DFT results

| Compound | Space group | Method | Remark | Result |
|---|---|---|---|---|
| MnIr₂ | No. 12 | MACE-MPA-0 (machine-learned potential) | not the ground state | volume of the unit cell (Z = 4) 164.4 Å³; volume per atom 13.70 Å³ |
| GaN | R-3m | PBE | - | unit-cell volume (hexagonal axes, 12 atoms) 148.2 Å³ |